Simulation summary

| Compound | Symmetry | Functional | Remark | Result |
|---|---|---|---|---|
| cubic Mo₆PtAl | Pm3̄ | GGA-PBEsol | - | unit-cell volume 120.7 Å³; number of atoms in the cell 8 |
| cubic Mn₂₃C₆ | Fm3̄m | GGA-PBEsol | doubtful | conventional cell volume (116 atoms) 1075 Å³ |
| rhombohedral YNi₄P₂ | R3̄m | r²SCAN | - | unit cell volume (hexagonal axes, 21 atoms) 276.6 Å³ |
| rhombohedral H₂TaNbO₆ | R3 | MACE-MPA-0 (machine-learned potential) | - | cell volume V (hexagonal axes) 279.0 Å³; number of formula units Z 3 |
| cubic Co₇Al | Fm3̄m | MEAM (force field) | - | conventional cell volume (Z = 4) 381.7 Å³ |
| tetragonal Al₅As₄Sb | I4̄m2 | GFN1-xTB (tight binding) | - | cell volume V 447.8 Å³; number of formula units Z 2 |
| tetragonal La₄AlN₃ | I4mm | r²SCAN | - | volume of the conventional unit cell (48 atoms) 1004 Å³; volume per atom 20.91 Å³ |
| NaCl-type SnSe | - | PW91 | - | unit cell volume (8 atoms) 221.3 Å³ |
| cubic Pt₂Al | Fm3̄m | r²SCAN-L | - | conventional cell volume 196.4 Å³; number of formula units Z 4; volume per atom 16.36 Å³ |
| tetragonal Pt₃AuPd₂Cu₆ | I4mm | PET-OMat-S (machine-learned potential) | - | cell volume V 333.6 Å³; number of formula units Z 2; volume per atom 13.90 Å³ |
| RbZnBrCl2 | Pnma | r²SCAN | - | unit cell volume (Z = 4) 608.6 Å³ |
| cubic Co | Fm3̄m | MEAM (force field) | - | unit cell volume 44.23 Å³; number of atoms in the cell 4 |
| tetragonal CrPt₄Pd₃ | I4/mmm | GGA-PBEsol | - | cell volume (16 atoms) 231.6 Å³ |
| Ba2O5I | C2 | r²SCAN+D3(BJ)-ATM | - | conventional cell volume 332.7 Å³; number of formula units Z 2; volume per atom 20.80 Å³ |
| trigonal FeCo₄Ga | P3m1 | r²SCAN | - | unit-cell volume (Z = 1) 68.64 Å³ |
| δ′-Ti₂N | I4₁/amd | GGA-PBE | - | unit cell volume 152.6 Å³; number of atoms in the cell 12 |
| C12H22F3OP | Cc | r²SCAN+rVV10 | - | unit cell volume 1335 Å³; number of formula units Z 4; volume per atom 8.560 Å³ |
| orthorhombic MnCoSi | Pnma | MACE-MPA-0 (machine-learned potential) | - | volume of the unit cell 143.5 Å³; number of formula units Z 4; volume per atom 11.96 Å³ |
| orthorhombic NbWAu₈ | Cmmm | GGA-PBEsol | - | cell volume 335.8 Å³; number of atoms in the cell 20; volume per atom 16.79 Å³ |
| orthorhombic VMnCo₆ | Amm2 | MACE-MPA-0 (machine-learned potential) | - | cell volume 176.9 Å³; number of formula units Z 2 |
| CsCl-type PtAl | - | HSE | - | unit-cell volume 28.79 Å³; number of formula units Z 1 |
| rhombohedral C₂Si₅ | R3m | GGA-PBE | - | unit cell volume (hexagonal axes, 42 atoms) 635.5 Å³; volume per atom 15.13 Å³ |
| half-Heusler LiCdP | F-43m | B3LYP | - | unit cell volume 235.6 Å³; number of atoms in the cell 12; volume per atom 19.63 Å³ |
| Ga2InAsSb2 | Imm2 | r²SCAN | - | unit cell volume (Z = 2) 345.0 Å³ |